First-principles data

formula & space group & system & functional & remark & result \\
\hline
Fe$_6$Si$_3$N$_2$ & R-3m, rhombohedral & at 6 GPa & PBEsol+DMFT & - & computed E$_g$ 0.00 eV \\
CaScCr2O8 & I-4m2 & - & r2SCAN+U & - & net magnetization 0.08 μB/atom \\
c-BN (001)–PtGa$_2$ interface & - & - & r2SCAN & - & γ$_{int}$ 4.38 J m⁻² \\
Ba$_4$Ir$_2$CuZn & P-6m2, hexagonal & - & r2SCAN+rVV10 & - & interband ε$_2$ at 3 eV 7.6; interband ε$_2$ at 5 eV 2.6 \\
V$_4$O$_7$F$_5$ & P1, triclinic & - & r2SCAN+U shifted to the HSE06 gap & - & refractive index for 589 nm light polarised at an angle of 24° to the a-axis 2.03; refractive index for 589 nm light polarised at an angle of 28° to the b-axis 2.11; principal index of refraction at λ = 589 nm with vibration direction 13° from c 2.37 \\
MgV4O10 & P-1 & - & r2SCAN+U shifted to the HSE06 gap & - & static index of refraction (electronic only) 2.18; ε$_∞$ 4.73; refractive index at 589 nm 2.28; Δn (long-wavelength limit) 0.250; birefringence at 589 nm 0.292; energy at which direct absorption first reaches 1 per micrometre 2.80 eV \\
BaGaAlSe$_4$ & P4/nbm, tetragonal & - & r2SCAN+rVV10 & - & first-order pressure coefficient of the electronic gap -0.3 meV/GPa; computed band-gap deformation potential dE_g/d ln V 0.01 eV; computed rate of change of the minimum vertical gap with the natural logarithm of volume -0.65 eV; K 31.9 GPa \\
Ta3Ru4Cu & Pmmm & neutral Ta vacancy (14-fold site), 32-atom cell, from the pure elements & r2SCAN+rVV10 & - & defect formation energy 3.15 eV \\
C$_{20}$H$_{15}$BrO$_3$S & P2$_1$, monoclinic & - & r2SCAN+rVV10 & - & heat of formation -0.10 eV atom⁻¹ \\
Ba$_3$Pd$_2$As$_4$ & C2/m, monoclinic & - & r2SCAN+rVV10 & - & N(E$_F$) 0.37 per eV per atom \\
Ir3AuBi8 & R-3 & - & r2SCAN+rVV10 & - & ε$_1$ at 633 nm 0.60; dielectric loss factor ε″ at 633 nm wavelength 34 \\
enargite-type Cu$_3$SbS$_4$ & - & Zn substituting for Cu (site 1 of 2), 1 out of 12 & LDA & doubtful: it includes the strain energy of another functional's geometry & substitution energy -0.59 eV \\
GdB6 & Pm-3m & (110) surface, ending in half a plane of GdB2 over 2 B & r2SCAN & - & vertical relaxation of surface gadolinium (negative towards the centre of the slab) -0.39 Å; vertical relaxation of surface boron (negative towards the centre of the slab) -0.06 Å \\
Y$_3$RuO$_7$ & C222$_1$, orthorhombic & - & r2SCAN and HSE06 & - & maximum e$_{33}$ over all directions 0.08 C m⁻²; piezoelectric coefficient d$_{33}$ maximized over crystal orientation 0.4 pC/N; max. shear d coefficient 2.0 pC/N; magnitude of d$_h$ 0.0 pC/N; effective g$_{33}$ along the optimum direction 1.9 mV m/N; (k_t²)_max 0.0 % \\
TaNiRuPd & Pmmm, orthorhombic & - & r2SCAN & - & mean imaginary part of the interband dielectric function from 800 to 2500 nm 33 \\
Li$_4$Pt$_2$AlGe & P-4m2, tetragonal & - & r2SCAN & - & magnitude of the Ge quadrupole coupling constant 5.67 MHz; highest Ge NQR frequency 0.946 MHz \\